DFT results

With r²SCAN+rVV10, we obtain for the (10-10) surface of cinnabar-type HgSe (P3221) (ending in Se over Hg) a tensile surface stress averaged over directions of 0.2 N/m.